Calculated properties

Compound, Symmetry, Method, Result
potassium hexafluoroplatinate (K2PtF6), P-3m1, DFT-r2SCAN, field gradient Vzz (K) -0.30 ×10²¹ V/m²; field gradient's asymmetry (K) 0.00; quadrupole coupling size (K) 0.430 MHz; highest NQR line (K) 0.215 MHz; field gradient Vzz (F) 21.4 ×10²¹ V/m²; field gradient's asymmetry (F) 0.06
thallium dihydrogen arsenate (TlH2AsO4), Fdd2, DFT-r2SCAN, field gradient Vzz (As) -8.34 ×10²¹ V/m²; field gradient's asymmetry (As) 0.53; quadrupole coupling size (As) 62.7 MHz; highest NQR line (As) 32.8 MHz